{"compound": "Hf6MoZn5", "space_group": "#65", "method": "r2SCAN meta-GGA", "energy above hull [meV/atom]": 0.0, "cohesive energy [eV/atom]": 4.51, "states at Fermi level [per eV per atom]": 0.63, "unenhanced Sommerfeld coefficient [mJ/(mol K²)]": 17.8, "density [g/cm³]": 11.58, "formation energy with spin-orbit coupling [eV/atom]": -0.245}